Computed values

- Zr6RuBr15 (zirconium ruthenium bromide) (Im-3m): r2SCAN+rVV10 magnetization 0.018 T, spin polarization at the Fermi level -90 %
- C2H6K3O8P (P-1): r2SCAN+rVV10 theoretical VBM–CBM gap 5.41 eV
- C (Fd-3m), B on C's site next to interstitial C: DFT-HSE06 transition level ε(0/+) measured from the VBM 1.20 eV, transition level ε(0/+) measured down from the CBM 4.11 eV, transition level ε(−/0) measured from the VBM 2.39 eV, transition level ε(−/0) measured down from the CBM 2.92 eV, transition level ε(2−/−) measured from the VBM 5.08 eV, transition level ε(2−/−) measured down from the CBM 0.23 eV
- CrSnSe3 (chromium tin selenide) (P21/m): r2SCAN+rVV10 (remark: metallic, and in good metals electrons carry most of the heat) K/μ 1.85, longitudinal elastic wave velocity (vl) 3.42 km s⁻¹, transverse sound velocity 1.92 km s⁻¹, average sound velocity 2.13 km s⁻¹, ΘD 222 K, theoretical minimum κL 0.49 W/mK
- Mn2GaCr3O8 (R-3m): r2SCAN+U K/μ 2.66, longitudinal elastic wave velocity (vl) 7.41 km s⁻¹, transverse sound velocity 3.71 km s⁻¹, average sound velocity 4.16 km s⁻¹, ΘD 561 K, theoretical minimum κL 1.7 W/mK
- glassy Sn11Ge24Te27Se38: r2SCAN+rVV10 (remark: a learned potential made the glass) harmonic cV at 100 K 0.196 kJ/(kg K), harmonic cV at 150 K 0.226 kJ/(kg K), harmonic cV at 200 K 0.241 kJ/(kg K), harmonic cV at 250 K 0.248 kJ/(kg K), harmonic cV at room temperature 0.252 kJ/(kg K), harmonic cV at 400 K 0.257 kJ/(kg K)
- ordered Pd3Se0.5S0.5 (Amm2), 1 + 1 superlattice: r2SCAN+SOC density of states within about 0.4 eV of the Fermi energy 0.511 states/eV per atom
- Tm3ScS6 (thulium scandium sulfide) (Ia-3): DFT-r2SCAN incompressibility 74 GPa
- Ta-Nb-W compound Ta2NbW3 (R-3m): PET-OMAD-S (machine-learned potential) C44 75.87 GPa, ω_max(Γ) of the simulation cell 347.5 1/cm, Poisson's ratio (Hill) 0.340, speed of sound (longitudinal, polycrystalline) 4.656 km s⁻¹, aggregate shear-wave velocity VS 2.295 km s⁻¹, elastic Debye temperature θD 296.9 K
- beta-Tl2TeO3, V_O center, site 4e at 0.41 0.7 0.3: DFT-HSE06 (remark: further charges may be stable) transition level ε(0/2+) measured from the VBM 1.63 eV, transition level ε(0/2+) measured down from the CBM 1.46 eV
- C12H2AgCl2N4 (P2/c): DFT-HSE06 theoretical VBM–CBM gap 0.00 eV
- Ca2BiAs2 (calcium bismuth arsenide) (P4/mbm): r2SCAN+rVV10 incompressibility 55 GPa
- BaC2O5 (Cm): DFT-HSE06 static dielectric constant ε0 9.7
- Y3Ag4Sn4 (C2/m): phonons alone in r2SCAN, at 300 K electron mean free path λ (300 K) 14.6 nm
- Ti-W-Zn compound Ti5WZn2 (I4/mmm): PET-OMat-S (machine-learned potential) Voigt–Reuss–Hill shear modulus 31.21 GPa, VRH Young's modulus 85.95 GPa, C11 206.1 GPa, C12 49.00 GPa, C13 104.2 GPa, C33 127.1 GPa
- Mg2Ta2O5 (magnesium tantalum oxide) (P-1): DFT-r2SCAN theoretical minimum vertical gap between the valence and conduction bands 0.45 eV